First-principles data

Ga2InAsSb2 (Imm2, no. 44), uniaxial strain ∥ [001]: +4.5% by GGA-PBEsol -> lowest zone-centre optic mode frequency (negative when imaginary) 42.99 cm^-1
AgAlS2 (P-4m2) by DFT-LDA -> lowest zone-centre optic mode frequency (negative when imaginary) 67.47 cm^-1, average high-frequency dielectric constant 6.222, mean long-wavelength refractive index 2.494, Δn (ne − no) 0.126 [expt.: AgAlS2 (chalcopyrite, I-42d): refractive index = 2.3]
Ba4BiCl5 (Immm) by r²SCAN -> lowest zone-centre optic mode frequency (negative when imaginary) 39.03 cm^-1, average high-frequency dielectric constant 3.870, mean long-wavelength refractive index 1.967
RuZn2 (P4/mmm) by MACE-MPA-0 (machine-learned potential) -> lowest zone-centre optic mode frequency (negative when imaginary) 87.33 cm^-1
MgY2ScAs (P4/mmm, no. 123) by DFT-LDA -> lowest zone-centre optic mode frequency (negative when imaginary) 67.59 cm^-1
Ag2Hg2Sc2TeS5 (P1) by HSE -> lowest zone-centre optic mode frequency (negative when imaginary) 26.21 cm^-1
Ca4OS3 (Pmn2_1, no. 31), shear strain of +2.4% between the [100] and [010] directions by PET-MAD-S 1.6 (machine-learned potential) -> lowest zone-centre optic mode frequency (negative when imaginary) 49.08 cm^-1
IrCu2Al3 (P-3m1, no. 164) by GGA-PBEsol -> lowest zone-centre optic mode frequency (negative when imaginary) 102.8 cm^-1, e-ph resistivity at 300 K (I ∥ ab) 10.69 uOhm cm, e-ph resistivity at 300 K (I ∥ c) 14.39 uOhm cm, total EPC strength λ 0.343, electronic mean free path ℓ at 300 K 11.55 nm
Sr3Cu2Zn2As4 (P-3m1, no. 164) by SevenNet-l3i5 (machine-learned potential) -> lowest zone-centre optic mode frequency (negative when imaginary) 37.93 cm^-1
CuAuSn (I4mm) by HSE -> lowest zone-centre optic mode frequency (negative when imaginary) 75.29 cm^-1
YCo2Ge2 (I4/mmm, no. 139), (001) biaxial strain, ε = -1.5% by r²SCAN -> lowest zone-centre optic mode frequency (negative when imaginary) 147.2 cm^-1
Ag2AlBS4 (I-4, no. 82), (001) biaxial strain, ε = -1.5% by r²SCAN -> lowest zone-centre optic mode frequency (negative when imaginary) 37.87 cm^-1, average high-frequency dielectric constant 6.096, mean long-wavelength refractive index 2.469, Δn (ne − no) -0.077
LiGeBiTe3 (P3m1) by GGA-PBEsol -> lowest zone-centre optic mode frequency (negative when imaginary) 53.92 cm^-1
TiTa3Nb2Ru6 (P4mm) by SevenNet-l3i5 (machine-learned potential) -> lowest zone-centre optic mode frequency (negative when imaginary) -58.67 cm^-1
TiNb5W2Al4 (I4mm, no. 107), shear strain of +2.4% between the [110] and [001] directions by MACE-MPA-0 (machine-learned potential) (remark: doubtful: the cells may differ in a second way, such as a distortion that only some of them made, so their differences needn't come from the stated change) -> lowest zone-centre optic mode frequency (negative when imaginary) -38.69 cm^-1
Cd3ZnSe3Te (Pm), -0.8% biaxial strain in the (010) plane by HSE -> lowest zone-centre optic mode frequency (negative when imaginary) 36.60 cm^-1
K2BiOF5 (I4mm, no. 107) by PBE0 -> lowest zone-centre optic mode frequency (negative when imaginary) -51.91 cm^-1
Mg2Nb2Ti (I4/mmm), on the lattice of Mg2Hf2Ti by GGA-PBEsol -> lowest zone-centre optic mode frequency (negative when imaginary) 37.16 cm^-1
ZnNi2Sb (Fm-3m) by GGA-PBEsol -> lowest zone-centre optic mode frequency (negative when imaginary) 120.9 cm^-1
SnPbYI7 (Cm, no. 8) by PET-OMAD-S (machine-learned potential) -> lowest zone-centre optic mode frequency (negative when imaginary) 14.92 cm^-1
GaAs (P42/mnm), +1.2% biaxial strain in the (001) plane by r²SCAN -> lowest zone-centre optic mode frequency (negative when imaginary) 28.41 cm^-1
K3HF2 (Immm, no. 71) by GGA-PBEsol -> lowest zone-centre optic mode frequency (negative when imaginary) 102.0 cm^-1, average high-frequency dielectric constant 2.269, mean long-wavelength refractive index 1.506
Ga2TeSe (P6_3mc, no. 186) by rev-vdW-DF2 -> lowest zone-centre optic mode frequency (negative when imaginary) 20.88 cm^-1
LaAu4In (F-43m), on the lattice of LaCu4In by GGA-PBEsol -> lowest zone-centre optic mode frequency (negative when imaginary) -49.74 cm^-1
Al2NP (Pmc21), -1% biaxial strain in the (010) plane by GGA-PBEsol -> lowest zone-centre optic mode frequency (negative when imaginary) 130.9 cm^-1, lattice thermal conductivity (κxx + κyy + κzz)/3 at 300 K 51.93 W m⁻¹ K⁻¹, directionally averaged lattice thermal conductivity at 300 K without isotope scattering 51.94 W m⁻¹ K⁻¹
Zr3TiO8 (P-43m, no. 215), (001) biaxial strain, ε = -1.6% by GGA-PBEsol -> lowest zone-centre optic mode frequency (negative when imaginary) 140.0 cm^-1, average high-frequency dielectric constant 5.850, mean long-wavelength refractive index 2.419, Δn (ne − no) -0.005
Nb2VRh (P4/mmm, no. 123) by GGA-PBEsol -> lowest zone-centre optic mode frequency (negative when imaginary) 124.9 cm^-1
OsNO2F6 (Cmmm, no. 65), under 6 GPa by CHGNet 0.3.0+D3(BJ) (machine-learned potential) -> lowest zone-centre optic mode frequency (negative when imaginary) -71.82 cm^-1
Ti2Fe (Cmcm, no. 63) by MACE-MPA-0 (machine-learned potential) -> lowest zone-centre optic mode frequency (negative when imaginary) 145.1 cm^-1
platinic oxide (P6_3mc, no. 186), (0001) biaxial strain, ε = +2% by rev-vdW-DF2 -> lowest zone-centre optic mode frequency (negative when imaginary) 33.64 cm^-1, lattice thermal conductivity (κxx + κyy + κzz)/3 at 300 K 203.0 W m⁻¹ K⁻¹, lattice thermal conductivity perpendicular to the c axis at 300 K 302.6 W m⁻¹ K⁻¹, c-axis κ_lat at 300 K 3.934 W m⁻¹ K⁻¹, directionally averaged lattice thermal conductivity at 300 K without isotope scattering 215.1 W m⁻¹ K⁻¹
AlYZn4 (P6/mmm, no. 191) by GGA-PBEsol -> lowest zone-centre optic mode frequency (negative when imaginary) 58.94 cm^-1, e-ph resistivity at 300 K (I ∥ ab) 16.00 uOhm cm, e-ph resistivity at 300 K (I ∥ c) 15.43 uOhm cm, total EPC strength λ 0.353, electronic mean free path ℓ at 300 K 9.945 nm
InAlN2 (Pmm2, no. 25) by r²SCAN -> lowest zone-centre optic mode frequency (negative when imaginary) 82.81 cm^-1, lattice thermal conductivity (κxx + κyy + κzz)/3 at 300 K 67.68 W m⁻¹ K⁻¹, directionally averaged lattice thermal conductivity at 300 K without isotope scattering 68.15 W m⁻¹ K⁻¹